DFT results

ScCo2Ga3 (space group Cmcm) by DFT-r2SCAN → Sc 3d partial density of states at the Fermi level per eV per Sc atom 0.44, Co 3d partial density of states at the Fermi level per eV per Co atom 0.83, Ga 4s partial density of states at the Fermi level per eV per Ga atom 0.024, Ga 4p partial density of states at the Fermi level per eV per Ga atom 0.19
YMg3Au2 (space group Pmc2_1) by DFT-r2SCAN → Y 4d partial density of states at the Fermi level per eV per Y atom 1.01, Au 5d partial density of states at the Fermi level per eV per Au atom 0.052
MnRh4CuIn2 (space group P4/mmm) by DFT-r2SCAN → Mn 3d partial density of states at the Fermi level per eV per Mn atom 0.27, Rh 4d partial density of states at the Fermi level per eV per Rh atom 0.85, Cu 3d partial density of states at the Fermi level per eV per Cu atom 0.28, In 5s partial density of states at the Fermi level per eV per In atom 0.034, In 5p partial density of states at the Fermi level per eV per In atom 0.15
Rh2CuZn (space group Cm) by DFT-r2SCAN → Rh 4d partial density of states at the Fermi level per eV per Rh atom 1.44, Cu 3d partial density of states at the Fermi level per eV per Cu atom 0.36, Zn 3d partial density of states at the Fermi level per eV per Zn atom 0.016
Y8CAs3S3 (space group R-3m) by DFT-r2SCAN → Y 4d partial density of states at the Fermi level per eV per Y atom 0.62, C 2p partial density of states at the Fermi level per eV per C atom 0.038, As 4s partial density of states at the Fermi level per eV per As atom 0.003, As 4p partial density of states at the Fermi level per eV per As atom 0.093, S 3p partial density of states at the Fermi level per eV per S atom 0.060
Fe2Ni9Pd (space group P4/mmm) by DFT-r2SCAN → Fe 3d partial density of states at the Fermi level per eV per Fe atom 0.28, Ni 3d partial density of states at the Fermi level per eV per Ni atom 0.68, Pd 4d partial density of states at the Fermi level per eV per Pd atom 0.51
YbNiAl2 (space group Cmcm) by DFT-r2SCAN → Yb 5d partial density of states at the Fermi level per eV per Yb atom 0.56, Yb 4f partial density of states at the Fermi level per eV per Yb atom 3.14, Ni 3d partial density of states at the Fermi level per eV per Ni atom 0.32, Al 3p partial density of states at the Fermi level per eV per Al atom 0.40
Mg14ZrMn (space group Amm2) by DFT-r2SCAN → Zr 4d partial density of states at the Fermi level per eV per Zr atom 1.37, Mn 3d partial density of states at the Fermi level per eV per Mn atom 0.47
YNiP2 (space group P4/nmm) by DFT-r2SCAN → Y 4d partial density of states at the Fermi level per eV per Y atom 0.55, Ni 3d partial density of states at the Fermi level per eV per Ni atom 1.21, P 3p partial density of states at the Fermi level per eV per P atom 0.46
Sc3AlB4 (space group Pmmm) by DFT-r2SCAN → Sc 3d partial density of states at the Fermi level per eV per Sc atom 0.46, Al 3p partial density of states at the Fermi level per eV per Al atom 0.11, B 2p partial density of states at the Fermi level per eV per B atom 0.12
Pd3PtCu3 (space group R-3) by DFT-r2SCAN → Pd 4d partial density of states at the Fermi level per eV per Pd atom 1.05, Pt 5d partial density of states at the Fermi level per eV per Pt atom 1.18, Cu 3d partial density of states at the Fermi level per eV per Cu atom 0.31
SrMg2In3 (space group P6_3/mmc) by DFT-r2SCAN → Sr 4d partial density of states at the Fermi level per eV per Sr atom 0.55, In 5s partial density of states at the Fermi level per eV per In atom 0.11, In 5p partial density of states at the Fermi level per eV per In atom 0.54